Computed values

DFT (r2SCAN) run on monoclinic MnNa₃Sc₂Se₆ (space group C2/m, monoclinic) finished: energy above hull = 23 meV/atom, cohesive energy = 4.01 eV/atom, states at Fermi level = 0.19 per eV per atom, unenhanced Sommerfeld coefficient = 5.4 mJ/(mol K²), density = 4.23 g/cm³
r2SCAN, harmonic run on MgMoO4 (space group P-1) finished: ratio of the lowest phonon gap's upper edge to its lower (1 if there is no gap) by r2SCAN = 1.01, zero-point energy by r2SCAN = 75.9 meV per atom, vibrational entropy at 298 K by r2SCAN = 98.4 J/(mol K); vs experiment: MgMoO4 (C2/m): standard entropy = 118.9 J/(mol K) (298 K)
PBEsol+DMFT run on cubic ReV (space group Pm3̄m, cubic) finished: electronic heat capacity coefficient γ = 2.816 mJ/(mol K²)
DFT (r2SCAN) run on tetragonal CuNi₁₅Zn₄ (space group P4/mmm, tetragonal) finished: energy above hull = 29 meV/atom, cohesive energy = 4.05 eV/atom, states at Fermi level = 0.69 per eV per atom, unenhanced Sommerfeld coefficient = 32.4 mJ/(mol K²), density = 9.14 g/cm³